Calculated properties

AlBeIr2 in Fm-3m, No. 225 was studied in DFT (r2SCAN), where its total magnetic moment equals 0.00 μB/formula unit.
BaO6PtTe in P312, No. 149 was studied in hybrid DFT (HSE06), where its total magnetic moment equals 0.00 μB/formula unit.